Compound  Space group  Method  Remark  Result
In₂CuSbO₆  R3  r2SCAN meta-GGA  -  interband ε2 (0.5 eV) 7.7; interband ε2 (0.75 eV) 2.6; interband ε2 (1 eV) 1.9; interband ε2 (1.25 eV) 1.6; interband ε2 (1.5 eV) 1.2; interband ε2 (2 eV) 0.78
NpPm₂Rb₂S₆  C2/m  HSE06 hybrid DFT  4f levels left out  calculated band gap 2.92 eV
In6HfS8  Fm-3m  r2SCAN meta-GGA  -  formation energy -0.78 eV/atom
MnRhSe4  P2/m  r2SCAN+rVV10  -  states at the Fermi level 0.42 per eV per atom